Calculated properties

Calculations on rhombohedral Cl3 Cr1 Hg1 [No. 148] with r2SCAN+U+rVV10 yield a magnetic moment of 0.6 μB/atom. Calculations on monoclinic C2 Lu1 Na1 O6 [No. 15] with r2SCAN yield a heat of formation of -2.3 eV per atom. With rSCAN, we obtain for hexagonal Cu4 Pd1 Sr1 [No. 187] (+1.5% isotropic strain within the (0001) plane) (remark: doubtful: the k-mesh, or the interpolation on it, may be too coarse) a near-Fermi-level density of states (DOS, window half-width ≈ 0.2 eV) of 0.291 states/eV per atom. Calculations on hexagonal Cu1 Sb1 Sr1 [No. 187] with r2SCAN+rVV10 yield a mean Bader charge on strontium atoms of 1.42 e, a mean Bader charge on copper atoms of -0.32 e and a mean Bader charge on antimony atoms of -1.09 e. With r2SCAN, we obtain for cubic Ga1 Mg3 Pd2 [No. 227] a shortest Pd–Ga distance of 2.60 Å and a shortest Mg–Pd distance of 2.73 Å. Calculations on a Mg$_{Bi}$ center in rhombohedral Bi$_{2}$Se$_{3}$ [No. 166] (under the most favorable growth conditions for the defect) with r2SCAN+rVV10 with HSE06 band edges yield a formation energy at the VBM for charge state +1 of 1.09 eV. With r2SCAN + spin-orbit coupling, we obtain for p-type carriers in triclinic C$_{12}$H$_{10}$Br$_{4}$Hg$_{2}$N$_{4}$ [No. 2] (remark: The holes are so heavy that they may hop rather than move in bands, which the calculation assumes) a thermopower S with 1e+18 carriers/cm³ at 900 K of 788 uV/K, a thermopower S with 1e+19 carriers/cm³ at 900 K of 590 uV/K, a thermopower S with 1e+20 carriers/cm³ at 900 K of 392 uV/K and a thermopower S with 1e+21 carriers/cm³ at 900 K of 194 uV/K. With r2SCAN, we obtain for hexagonal Sc8 Te1 [No. 189] an Im ε$_{inter}$ at ħω = 3 eV of 8.5 and an Im ε$_{inter}$ at ħω = 5 eV of 5.4. With r2SCAN, we obtain for orthorhombic B6 Cr2 Mg1 [No. 71] a main component V$_{zz}$ of the EFG tensor at Mg of 1.19 ×10²¹ V/m², a Mg-site field-gradient asymmetry parameter of 0.18, a Mg quadrupolar coupling constant C$_{Q}$ (absolute value) of 5.72 MHz, a maximum magnesium nuclear quadrupole resonance (NQR) frequency of 1.70 MHz, a main component V$_{zz}$ of the EFG tensor at Cr of 3.46 ×10²¹ V/m² and a Cr-site field-gradient asymmetry parameter of 0.28. With r2SCAN, we obtain for tetragonal Pd5 Sb2 Sr2 [No. 123] a N(E$_{F}$) with SOC of 0.41 per eV per atom. Calculations on trigonal C3 Hf1 Zr2 [No. 156] (+1.6% isotropic strain within the (0001) plane) with PBEsol (remark: without LO-TO splitting) yield a highest optical phonon frequency at Γ of 648 cm⁻¹. With r2SCAN+rVV10, we obtain for monoclinic Br2 Cl3 F6 Se1 [No. 12] a plasma frequency of 2.99 eV, a root-mean-square Fermi velocity of 8.65 ×10⁵ m/s, a figure of merit ρ$_{0λ}$ of 49.2 ×10⁻¹⁶ Ω m², a minimum plasma frequency of 0.06 eV, a maximum plasma frequency of 4.58 eV and a ρλ product along the best axis of 23.2 ×10⁻¹⁶ Ω m². With r2SCAN+rVV10, we obtain for hexagonal Au1 Ge1 La3 Se7 [No. 173] an elastic modulus c$_{11}$ of 101 GPa, an elastic modulus c$_{12}$ of 35.2 GPa, an elastic modulus c$_{13}$ of 41.0 GPa, an elastic modulus c$_{33}$ of 99.0 GPa and an elastic modulus c$_{44}$ of 29.7 GPa. Calculations on orthorhombic ordered In$_{0.25}$Ga$_{0.75}$As [No. 25] with PBEsol yield a min. optical phonon freq. at Γ (imag. as negative) of 53.10 cm⁻¹, an average lattice thermal conductivity at room temperature of 18.43 W m⁻¹ K⁻¹ and a κ$_{l}$,avg (300 K, no isotope scattering) of 18.56 W m⁻¹ K⁻¹. With PET-OMat-S (machine-learned potential), we obtain for Mo3W2Al [P4/mmm] a heat of formation of 0.0 eV per atom. With r2SCAN, we obtain for Na3TiIr3S8 [R-3m] a Ti quadrupolar coupling constant C$_{Q}$ (absolute value) of 3.23 MHz and a maximum titanium nuclear quadrupole resonance (NQR) frequency of 0.692 MHz. In experiments on Ga1 Na1 O2 (β-NaFeO2 type, Pna21), the density is 3.91 g/cm³. Calculations on rhombohedral Ga1 Na1 O2 [No. 166] with r2SCAN yield a shear modulus of 84.5 GPa, a Young's modulus of 210 GPa, a Poisson's coefficient ν of 0.24, a volumetric mass density of 5.08 g cm⁻³, a K of 134 GPa and a Ranganathan–Ostoja-Starzewski anisotropy index of 0.27. Calculations on monoclinic Ag1 Au1 Se1 [No. 9] with r2SCAN + spin-orbit coupling yield a valence-band spin-splitting energy of 37 meV and a magnitude of the conduction-band spin splitting of 40 meV. With r2SCAN, we obtain for Ag5Zn2Ga5 [C2/m] a reflectivity for light of wavelength 450 nm of 74 %, a reflectivity for light of wavelength 550 nm of 77 %, a reflectivity for light of wavelength 633 nm of 78 % and a reflectivity for light of wavelength 650 nm of 78 %. With HSE06, we obtain for the (101) surface of RuSi4P4 [P1] (ending in half a plane of P over Si, from the bulk band edges) a surface electron affinity χ of 3.1 eV. Calculations on tetragonal Re1 Ti2 Zn1 [No. 123] with r2SCAN yield a bandgap calculated with spin–orbit coupling (SOC) of 0.00 eV. Calculations on Na vacancy in elpasolite Cs2NaScF6 [Fm-3m] with r2SCAN with HSE06 band edges (remark: further charges may be stable) yield an unpaired-electron count n$_{unp}$ at a net charge of 0 of 1 and an unpaired-electron count n$_{unp}$ at a net charge of -1 of 0.00. Calculations on LaRhPdGe2 [P4/nmm] with r2SCAN yield a reflectivity for light of wavelength 450 nm of 39 %, a reflectivity for light of wavelength 550 nm of 41 %, a reflectivity for light of wavelength 633 nm of 54 % and a reflectivity for light of wavelength 650 nm of 56 %. With r2SCAN, we obtain for monoclinic Co2 Fe1 Ga4 Mn1 [No. 12] a mean Bader charge on manganese atoms of 0.43 e, a mean Bader charge on iron atoms of 0.18 e, a mean Bader charge on cobalt atoms of -0.22 e and a mean Bader charge on gallium atoms of -0.04 e.